Compound & Space group & Functional & Remark & Result \\
\hline
Ti3Ru2Cu & P4/mmm & PBEsol & - & conventional cell volume 84.51 Å³; number of formula units Z 1; volume per atom 14.08 Å³ \\
Al2Zn4Sc3 & C2/m & PET-OMAD-S (machine-learned potential) & - & conventional cell volume 308.8 Å³; number of atoms in the cell 18; volume per atom 17.16 Å³ \\
silver aluminium selenide (AgAlSe2) & Ibam & HSE06 & doubtful: it relaxed to a cell whose proportions differ from the given one's by over 8% & conventional cell volume 433.5 Å³; number of formula units Z 4 \\
Ti4InN2S & P-6m2 & r2SCAN & - & conventional cell volume (8 atoms) 106.0 Å³; volume per atom 13.25 Å³ \\
ZrBa2Te4 & I4/mmm & WC & - & conventional cell volume (Z = 2) 527.9 Å³ \\
CdNi4Hf & F-43m & HSE06 & - & conventional cell volume 316.8 Å³; number of atoms in the cell 24 \\
Mn3V3Ge2 & Pmm2 & MACE-MPA-0 (machine-learned potential) & - & conventional cell volume (8 atoms) 101.7 Å³ \\
Hf4NS & P-6m2 & r2SCAN & - & conventional cell volume (Z = 2) 207.5 Å³ \\
Ca4P2Se & I-42d & r2SCAN & - & conventional cell volume 674.8 Å³; number of atoms in the cell 28 \\
α-gadolinium pyrosilicate & - & r2SCAN & - & conventional cell volume 542.5 Å³; number of atoms in the cell 44 \\
MgCdSn2O6 & R3 & PBEsol & - & conventional cell volume (hexagonal axes) 364.0 Å³; number of atoms in the cell 30 \\
Zn5Ag & Cmmm & MACE-MPA-0 (machine-learned potential) & - & conventional cell volume 183.0 Å³; number of atoms in the cell 12; volume per atom 15.25 Å³ \\
InAlPAs & R3m & PBEsol+D3(BJ) & - & conventional cell volume (hexagonal axes) 281.0 Å³; number of formula units Z 3 \\
Ni2Co2MoV & C2 & PBE & - & conventional cell volume 141.5 Å³; number of atoms in the cell 12 \\
PbH3F & Pnma & rev-vdW-DF2 & - & conventional cell volume 323.0 Å³; number of formula units Z 4; volume per atom 16.15 Å³ \\
rock-salt strontium oxide & - & LDA & - & conventional cell volume (Z = 4) 130.8 Å³ \\
GaIrO4 & I41md & r2SCAN & - & conventional cell volume 247.4 Å³; number of formula units Z 4; volume per atom 10.31 Å³ \\
CdMg6S7 & R3m & PBEsol & - & conventional cell volume (hexagonal axes, 42 atoms) 960.5 Å³; volume per atom 22.87 Å³ \\
NiPt6Os & P4/mmm & PET-OMat-S (machine-learned potential) & - & conventional cell volume 119.0 Å³; number of formula units Z 1 \\
Li4B3C5 & Pmm2 & r2SCAN & - & conventional cell volume 88.08 Å³; number of formula units Z 1; volume per atom 7.340 Å³ \\
Ga2Co3Nd & P6/mmm & PBE & - & conventional cell volume 276.5 Å³; number of atoms in the cell 18 \\
Y3SbTe2 & P-3m1 & PET-OMat-S (machine-learned potential) & - & conventional cell volume 177.5 Å³; number of atoms in the cell 6; volume per atom 29.59 Å³ \\
Li4SrP2 & R-3m & r2SCAN & - & conventional cell volume (hexagonal axes) 374.0 Å³; number of formula units Z 3 \\
SrBa2Si & P4/nmm & r2SCAN & - & conventional cell volume (Z = 4) 709.6 Å³; volume per atom 44.35 Å³ \\
AgPdSi2 & Cmcm & optB88-vdW & - & conventional cell volume 271.0 Å³; number of atoms in the cell 16 \\
Al2PtNi & P4/mmm & LDA & - & conventional cell volume (Z = 1) 51.40 Å³; volume per atom 12.85 Å³ \\
Pb4SeTe3 & P-1 & LDA & - & conventional cell volume 245.9 Å³; number of formula units Z 1 \\
tin (Sn) & Pbam & r2SCAN & - & conventional cell volume 588.2 Å³; number of atoms in the cell 16 \\
V7Hf2C6 & P1 & PET-OMAD-S (machine-learned potential) & - & conventional cell volume (15 atoms) 163.1 Å³ \\
In2CdGeN4 & I-42m & r²SCAN+rVV10 & - & conventional cell volume 227.4 Å³; number of formula units Z 2 \\
B3PN2 & Cmc21 & GFN1-xTB (tight binding) & - & conventional cell volume 185.5 Å³; number of atoms in the cell 24; volume per atom 7.731 Å³ \\
Rh2Mg4Th & P42/mnm & r2SCAN & - & conventional cell volume (Z = 2) 286.3 Å³ \\